[r²SCAN] Cs₂MgI₄ [I4/mmm]: lowest optical phonon frequency at Γ (imaginary shown as negative) = 34.80 cm^-1, average electronic part of the relative permittivity = 3.168, polarization-averaged long-wavelength refractive index = 1.780, birefringence Δn (ne − no) = -0.030
[PBEsol] MgCuPdAu [Pmmm]: lowest optical phonon frequency at Γ (imaginary shown as negative) = 115.5 cm^-1, λe-ph = 0.106, mean free path of electrons at 300 K = 39.04 nm
[PBEsol] Li₂GaAlO₄ [I4̄]: lowest optical phonon frequency at Γ (imaginary shown as negative) = 246.4 cm^-1, average electronic part of the relative permittivity = 3.106, polarization-averaged long-wavelength refractive index = 1.762, birefringence Δn (ne − no) = 0.035
[PBEsol] Mn₂FeSn [F4̄3m] (remark: doubtful): lowest optical phonon frequency at Γ (imaginary shown as negative) = 200.2 cm^-1